First-principles data

PtNi3Ge2 (P-6m2) by DFT-r2SCAN → conventional cell volume (6 atoms) 76.80 Å³
HfSnPtSe6 (P3m1) by rev-vdW-DF2 → conventional cell volume 216.9 Å³, number of formula units Z 1, volume per atom 24.10 Å³
CdHgSTe (P4/mmm) by RPBE → conventional cell volume 105.0 Å³, number of formula units Z 1
Mg2Zn4Se3Te3 (P3m1) by DFT-PBEsol → conventional cell volume 317.8 Å³, number of atoms in the cell 12
MnFe2Co4Ni5 (Pmmm) by MEAM (force field) → conventional cell volume (12 atoms) 135.1 Å³
Ti2TaNbCo4Al4 (Cm) by PET-OMat-S (machine-learned potential) → conventional cell volume 338.5 Å³, number of atoms in the cell 24
TiPdAl (P6_3/mmc) by DFT-r2SCAN → conventional cell volume (Z = 2) 91.26 Å³, volume per atom 15.21 Å³
FeSi2 (Cmce) by r2SCAN+rVV10 → conventional cell volume 583.7 Å³, number of formula units Z 16
Sn2N2S (P6_3/mmc) by PET-MAD-S 1.6 (machine-learned potential) → conventional cell volume 149.1 Å³, number of formula units Z 2
Sr2MnTaO6 (I4/m) by r2SCAN+U+rVV10 → conventional cell volume (20 atoms) 247.8 Å³
LuAgOTe (P4/nmm) by DFT-r2SCAN → conventional cell volume (8 atoms) 157.9 Å³
UAuC2 (P4/nmm) by DFT-PBEsol → conventional cell volume (8 atoms) 113.4 Å³
ZrTa2C3 (Pmmn) by DFT-PBE → conventional cell volume (12 atoms) 141.0 Å³, volume per atom 11.75 Å³
hexagonal ZrO (P-62m) by OFR2 → conventional cell volume 76.26 Å³, number of formula units Z 3, volume per atom 12.71 Å³
Ca2TaPt4Si3 (P-4m2) by DFT-r2SCAN → conventional cell volume (Z = 1) 180.1 Å³, volume per atom 18.01 Å³
CsGd2Cu3S5 (Cmcm) by DFT-r2SCAN → conventional cell volume (Z = 4) 953.0 Å³
BeAg2TiSe4 (I-42m) by DFT-PBEsol → conventional cell volume (Z = 2) 361.8 Å³
NaLi3HfS4 (P-43m) by DFT-PBEsol → conventional cell volume (Z = 1) 215.4 Å³
C2Cl2FNS (P2_12_12_1) by r2SCAN+rVV10 → conventional cell volume 538.9 Å³, number of atoms in the cell 28
Ba2BiNbO6 (P4/mmm) by PW91 → conventional cell volume (Z = 1) 164.1 Å³
Ba2ZrTaO6 (Fm-3m) by AM05 → conventional cell volume (Z = 4) 564.0 Å³
PtNi8 (I4/mmm) by MEAM (force field) → conventional cell volume 205.1 Å³, number of atoms in the cell 18
Fe2Rh3BeAl4 (P4/mmm) by DFT-r2SCAN → conventional cell volume 123.4 Å³, number of atoms in the cell 10, volume per atom 12.34 Å³
Cd6As3Bi (R-3m) by MACE-MPA-0 (machine-learned potential) → conventional cell volume (hexagonal axes, Z = 3) 836.3 Å³